First-principles data

| compound | symmetry | method | result |
|---|---|---|---|
| Zn4RbP3 | P4/mmm | r²SCAN | shear modulus 25.5 GPa; Young's modulus 64.0 GPa; lateral contraction ratio ν 0.25; volumetric mass density 4.43 g/cc; B 41.3 GPa; universal anisotropy 1.0 |
| Bi2FeGaO6 | P1 | r2SCAN+U | cell volume per atom 13.4 A^3/atom |